First-principles data

formula & space group & measured & method & result \\
\hline
SbOBr & Pnma & - & r2SCAN+D4 & mass density 4.64 g/cm^3; energy above the convex hull of competing phases 29 meV per atom \\
sodium aluminum hydride NaAlH4 & C2/m & NaAlH4 (tetragonal, I41/a): density 1.28 g/cm³ & GGA-PBE & mass density 0.72 g/cm^3; cohesive energy per atom 2.38 eV atom⁻¹ \\
AlOF & Pnma & - & r²SCAN & mass density 3.41 g/cm^3; energy above the convex hull of competing phases 75 meV per atom; cohesive energy per atom 5.92 eV atom⁻¹ \\
palladium chloride PdCl & Cmcm & - & optB86b-vdW & mass density 5.66 g/cm^3; energy above the convex hull of competing phases 307 meV per atom; DOS at EF 0.70 per eV per atom \\